Formula  Symmetry  Case  measured  Method  Remark  Result
HfSiO4  F-43m  -  -  HSE06+BSE  -  binding energy Eb of the lowest-energy direct exciton 1.201 eV; refractive index at λ = 589 nm from the Bethe–Salpeter equation 1.589
nickel copper silicide Ni4Cu3Si  #139  -  -  r²SCAN  -  atomic volume 11 Å3/atom
Pt-In-Fe compound Pt8In15Fe  #216  -  -  GGA-PBEsol  -  D(E) averaged from about 0.4 eV below to about 0.4 eV above EF 0.481 states/eV per atom; spin polarization near the Fermi level -20.00 %; largest local magnetic moment (spin contribution) 3.121 μB
magnesium mercury telluride MgHgTe2  #122  gadolinium replacing mercury  -  HSE  4f levels left out  (1+/0) defect level above the top of the valence band 1.62 eV; (1+/0) defect level below the bottom of the conduction band 0.01 eV
cesium lithium cadmium fluoride CsLiCdF6  #163  -  -  HSE  -  computed Eg 0.0 eV
Fe-Co-Rh compound FeCoRh6  #123  -  -  r²SCAN  -  bulk modulus K 248 GPa
lead yttrium oxide PbY2O4  #227  -  -  r²SCAN  -  energy above the convex hull 96 meV per atom; atomisation energy per atom 6.23 eV/atom; mass density 6.33 g/cm³; formation energy with SOC -2.984 eV/atom
potassium thallium thulium fluoride KTl2TmF6  #14  -  -  r²SCAN  -  electron band mass 0.61 m_e
NbRu2Pt  P4/mmm  -  -  r²SCAN  -  plasma energy ħω_p 6.07 eV; vF,rms 5.54 ×10⁵ m/s; ρλ 8.10 ×10⁻¹⁶ Ω m²; minimum plasma energy ħω_p 5.53 eV; maximum Drude plasma frequency 6.33 eV; ρλ product along the best axis 7.56 ×10⁻¹⁶ Ω m²
chromium arsenide CrAs  #194  (10-10) slab, top layer As, then 2 Cr  -  r²SCAN  -  magnetic moment within the atomic spheres of the uppermost Cr atoms 2.96 μB
TlI-type SnS(010) surface  -  top layer Sn, then S, from the bulk band edges  SnS (Pnma): surface electron affinity 3.65 eV (single crystal, 300 K, XPS and IPES)  HSE  -  conduction band minimum below the vacuum level 3.7 eV
calcium chromium oxide Ca2CrO4  #139  -  -  GGA-PBEsol  -  atomic volume 11 Å3/atom
calcium scandium oxide CaSc2O4  #227  -  -  r²SCAN shifted to the HSE06 gap  -  long-wavelength refractive index 1.88; high-frequency dielectric constant 3.55; real part of the complex refractive index at 589 nm 1.92; Abbe value 41; E_onset (direct absorption, α = 1/μm) 5.92 eV; computed absorption threshold measured from the band-gap energy 0.35 eV
ZnIn5Se8  F-43m  -  -  r²SCAN+rVV10  -  distance between the nearest zinc and selenium atoms 2.51 Å; distance between the nearest indium and selenium atoms 2.61 Å
Ba12SrCa6  R-3  -  -  r²SCAN  -  energy above the convex hull 26 meV per atom; atomisation energy per atom 2.02 eV/atom; mass density 2.96 g/cm³
Sc6AsS5  C2/m  -  -  r²SCAN  -  enthalpy of formation -2.0 eV/atom
NiAs2O4  #135  at 600 K  -  r²SCAN+U  -  a-axis lattice thermal conductivity of a single 100 nm grain 2.1 W/mK; intragrain lattice thermal conductivity along b for a grain size of 100 nm 2.1 W/mK; lattice thermal conductivity along the c axis within a single 100 nm grain 3.5 W/mK
potassium tungsten oxide K2WO4  #62  -  K2WO4 (monoclinic, C2/m): density 4.208 g/cm³  r²SCAN+rVV10  -  mass density 4.23 g/cm³; decomposition energy (negative if stable) 19 meV per atom; atomisation energy per atom 5.46 eV/atom
ZnInSbF6  #143  -  -  r²SCAN+rVV10  -  energy above the convex hull 199 meV per atom; atomisation energy per atom 3.69 eV/atom; mass density 4.76 g/cm³; formation energy with SOC -2.301 eV/atom
Ti-Rh compound TiRh  #65  -  TiRh (phase not stated): formation enthalpy -143 kJ/mol, or -0.741 eV/atom (calorimetry at 1400 K, high-temperature mixing calorimetry)  optB88-vdW  -  enthalpy of formation -0.8 eV/atom
SiTeS  #14  -  -  r²SCAN+rVV10  -  frequency of the softest optical mode at the Brillouin-zone center 43 1/cm; highest optical phonon frequency for q → 0 including the nonanalytic term 573 1/cm; out-of-plane static dielectric constant 5.28
CaNiRuSi2  I-4m2  on the lattice of CaPdRuSi2  -  GGA-PBEsol  -  D(E) averaged from about 0.2 eV below to about 0.2 eV above EF 0.471 states/eV per atom
tetragonal CuGaSe2 (110)/chalcopyrite MgGeP2 (110) heterostructure  -  -  -  r²SCAN+rVV10  not checked against measurements  band offset VBM(film) − VBM(substrate) 0.69 eV; band offset CBM(film) − CBM(substrate) -0.42 eV
Si (110) with an In overlayer  -  -  -  r²SCAN  -  energy per unit interface area 0.597 J m-2